[DFT (r2SCAN)] CdMgS2 [P4/mmm]: cell volume V = 76.58 Å³, number of formula units Z = 1
[DFT (r2SCAN)] Cu3SbSe4 [Pmn2_1]: unit cell volume (16 atoms) = 361.8 Å³, volume per atom = 22.61 Å³
[r2SCAN+rVV10] Bi3P [R3m]: unit cell volume (hexagonal axes, 12 atoms) = 364.3 Å³, volume per atom = 30.36 Å³
[DFT (PBEsol)] Sc2N [P6_3mc]: volume of the conventional unit cell = 94.16 Å³, number of atoms in the cell = 6
[DFT (PBEsol)] Hf8Co4SnSb3 [Cm]: unit cell volume = 602.4 Å³, number of formula units Z = 2
[EAM (force field)] Ni3Ag2Al [C2/m]: unit cell volume = 171.7 Å³, number of formula units Z = 2, volume per atom = 14.31 Å³
[DFT (r2SCAN)] Li4NCl [R-3m]: unit cell volume (hexagonal axes) = 224.3 Å³, number of atoms in the cell = 18, volume per atom = 12.46 Å³
[DFT (PBEsol)] CuBSSe [I212121]: unit cell volume (Z = 4) = 241.1 Å³